## melilite-type Ba$_2$CdGe$_2$O$_7$
HSE06 results
cell volume V: 416.9 Å³
number of atoms in the cell: 24